Q: What does GGA-PBE give for pyrochlore In2Ge2O7?
A: The volume of the unit cell (88 atoms) is 959.8 Å³.

Q: What does MACE-MPA-0 (machine-learned potential) give for TiCo (No. 166)?
A: The volume of the unit cell (hexagonal axes, 6 atoms) is 80.55 Å³.